Calculated properties

Within DFT-r2SCAN, V<sub>2</sub>SiO<sub>4</sub> [Pnma, #62] is found to have a calculated bandgap of 1.65 eV.

Within DFT-HSE06, Cm<sub>2</sub>PoO<sub>2</sub> [I4/mmm, #139] is found to have a calculated bandgap of 1.37 eV.

Within DFT-HSE06, CaHfPt2As2 [P63/mmc] is found to have a calculated bandgap of 0.00 eV.

Within G0W0 with spin-orbit coupling, NaCaAs [P-62m, #189] is found to have a calculated bandgap of 2.03 eV.